Simulation summary

Crystal & Symmetry & Theory & Remark & Result \\
\hline
orthorhombic PrNiGa & Pnma & r2SCAN meta-GGA & - & unit-cell volume 230.0 Å³; number of formula units Z 4; volume per atom 19.17 Å³ \\
C2FNO & P-1 & rVV10 & - & unit-cell volume 145.5 Å³; number of formula units Z 2 \\
Fe6Si6H & P3 & r2SCAN meta-GGA & - & unit-cell volume 265.2 Å³; number of formula units Z 2 \\
braggite (PdPt3S4) & - & r2SCAN+rVV10 & - & unit-cell volume (16 atoms) 271.7 Å³ \\
ZrSiO4 & Cmmm & PET-OMAD-S+D3(BJ) (machine-learned potential) & - & unit-cell volume (Z = 2) 121.7 Å³ \\
hexagonal CrMoN2 & P-6m2 & DFT-LDA & not the ground state & unit-cell volume (Z = 1) 35.27 Å³ \\
tetragonal KNaSO4 & I-4 & HSE06 hybrid DFT & - & unit-cell volume 232.5 Å³; number of atoms in the cell 14; volume per atom 16.61 Å³ \\
orthorhombic HfSiC2 & Pmm2 & DFT-LDA & - & unit-cell volume (4 atoms) 48.15 Å³ \\
cubic YCo4Zn & F-43m & r2SCAN meta-GGA & - & unit-cell volume (Z = 4) 332.2 Å³ \\
PtN2O7 & P-1 & HSE06+D3 & - & unit-cell volume (Z = 8) 1034 Å³ \\
tetragonal Ti2MoPt & P4/mmm & HSE06 hybrid DFT & - & unit-cell volume 61.94 Å³; number of formula units Z 1; volume per atom 15.49 Å³ \\
Mg6Cd2CN & P4/mmm & SevenNet-0 (machine-learned potential) & - & unit-cell volume (10 atoms) 175.1 Å³ \\
HgPdCl6 & R-3 & r2SCAN+rVV10 & - & unit-cell volume (hexagonal axes, 24 atoms) 545.5 Å³ \\
orthorhombic lanthanum gallate & - & revPBE+D3 & - & unit-cell volume (Z = 4) 239.6 Å³ \\
SrMg2P2 & P-3m1 & B3LYP & - & unit-cell volume (Z = 1) 118.4 Å³ \\
CdI2-type iron(II) iodide & - & DFT-LDA & - & unit-cell volume 84.04 Å³; number of formula units Z 1 \\
monoclinic Mo4S7 & Pm & r2SCAN+rVV10 & - & unit-cell volume (22 atoms) 413.6 Å³; volume per atom 18.80 Å³ \\
CoNiCu2 & P-6m2 & SevenNet-l3i5 (machine-learned potential) & - & unit-cell volume (Z = 2) 91.07 Å³ \\
Ca2CdBi2 & Cmc21 & r2SCAN+rVV10 & - & unit-cell volume (Z = 4) 614.6 Å³; volume per atom 30.73 Å³ \\
tetragonal NbRh3Cd2 & P4/mmm & r2SCAN meta-GGA & - & unit-cell volume (6 atoms) 97.49 Å³ \\
rhombohedral KNa2Au3P2 & R-3m & r2SCAN meta-GGA & - & unit-cell volume (hexagonal axes, 24 atoms) 558.9 Å³ \\
L10 FeNi & - & DFT (PBE) & - & unit-cell volume 22.62 Å³; number of formula units Z 1 \\
Cd2Mg3ZnTe6 & P1 & MACE-MPA-0 (machine-learned potential) & - & unit-cell volume (12 atoms) 413.2 Å³ \\
rhombohedral HgIn4P4S & R3m & r2SCAN meta-GGA & - & unit-cell volume (hexagonal axes, 30 atoms) 774.4 Å³ \\
CsLiCdS2 & I-4m2 & r2SCAN meta-GGA & - & unit-cell volume 259.9 Å³; number of atoms in the cell 10; volume per atom 25.99 Å³ \\
tetragonal tantalum arsenide & I41md & r2SCAN meta-GGA & - & unit-cell volume 139.1 Å³; number of atoms in the cell 8; volume per atom 17.39 Å³ \\
orthorhombic Au2SnBr2F4 & Fmmm & r2SCAN+rVV10 & - & unit-cell volume (Z = 4) 725.8 Å³ \\
Ti2SnPtSe8 & P2/m & rev-vdW-DF2 & - & unit-cell volume 276.9 Å³; number of atoms in the cell 12 \\
cubic V3Ag & Pm-3m & r2SCAN meta-GGA & - & unit-cell volume 57.23 Å³; number of formula units Z 1 \\
Sc3InO6 & R3 & DFT (PBEsol) & - & unit-cell volume (hexagonal axes) 356.6 Å³; number of formula units Z 3 \\
tetragonal Ca3Hf3Al2C2 & P-4m2 & RPBE & - & unit-cell volume (10 atoms) 211.3 Å³ \\
trigonal In2TiF6 & P-3m1 & r2SCAN+U & - & unit-cell volume 145.1 Å³; number of atoms in the cell 9 \\